DFT results

crystal & symmetry & method & Fröhlich α for holes & electron polaron coupling constant α \\
\hline
Na$_3$In(PO$_4$)$_2$ & C2/m & r2SCAN & 7.7 & 3.7 \\